r²SCAN+rVV10 predicts that La₂AuN [Pnma, no. 62] has a states at the Fermi level of 0.47 per eV per atom.